First-principles data

tetragonal Fe3B [I-4] by r²SCAN → formation energy from the elements -0.14 eV atom⁻¹
intermetallic V4CrMn5 [P4/mmm, No. 123] by r²SCAN → formation energy from the elements -0.18 eV atom⁻¹
BaGdAgTe2Se [Cmcm, No. 63] by r²SCAN+rVV10 → formation energy from the elements -1.60 eV atom⁻¹
SrCuNpSe4 (strontium copper neptunium selenide) [P2_1/m, No. 11] by r²SCAN → formation energy from the elements -1.44 eV atom⁻¹
Pb2WO5 [C2/m] by r²SCAN+U → formation energy from the elements -1.84 eV atom⁻¹
BaCr2O5 [Pmmn] by PBEsol → formation energy from the elements -2.19 eV atom⁻¹
CrTiV2O6 (chromium titanium vanadium oxide) [R3, No. 146] by r²SCAN+U → formation energy from the elements -2.66 eV atom⁻¹
RuPt5 [Cmmm] by MACE-MPA-0 (machine-learned potential) → formation energy from the elements 0.01 eV atom⁻¹